DFT results

Sr2Ni3PdSb4 (P-4m2)
functional: DFT (r2SCAN)
wavelength at the reflectance minimum: 480 nm
reflectivity at the dip: 31 %

ordered Hf0.75Zr0.25N (Pm-3m, cubic)
functional: DFT (r2SCAN)
volumetric mass density: 12.16 g/cm³
energy relative to the most stable decomposition products: 56 meV per atom
DOS(E_F): 0.31 per eV per atom

2H-TaSe2 (P63/mmc)
functional: r2SCAN+rVV10 shifted to the HSE06 gap
n(E ⊥ c) at 589 nm: 2.94
RI at 589 nm (along c): 2.78

AuTcSc2 (P4/mmm, tetragonal), spin-orbit: if heavy
functional: the bands' velocities (r2SCAN, with PBEsol's spin-orbit correction)
Drude plasma frequency calculated with r2SCAN: 4.07 eV

Ti2GeN (P63/mmc, hexagonal)
functional: DFT (r2SCAN)
CIE L*: 78
color coordinate a*: -3
CIE b*: 4
colour coordinate C* (CIELAB): 5

LaOTeS2 (P4/nmm)
functional: DFT (r2SCAN)
ħω_p: 5.92 eV
root-mean-square Fermi velocity: 13.8 ×10⁵ m/s
figure of merit ρ_0λ: 19.3 ×10⁻¹⁶ Ω m²
smallest principal plasma frequency: 0.24 eV
largest principal plasma frequency: 7.25 eV
resistivity–mean free path product along the best axis: 12.9 ×10⁻¹⁶ Ω m²

Mn3NdBa4O12 (R-3m, rhombohedral)
functional: r2SCAN+U
rms atomic displacement of barium per Cartesian direction at 298 K: 0.100 Å
rms atomic displacement of neodymium per Cartesian direction at 298 K: 0.074 Å
rms atomic displacement of manganese per Cartesian direction at 298 K: 0.074 Å
rms atomic displacement of oxygen per Cartesian direction at 298 K: 0.114 Å

Zn3Mg2SeS4 (I-4m2, tetragonal)
functional: DFT (r2SCAN)
K_0: 67 GPa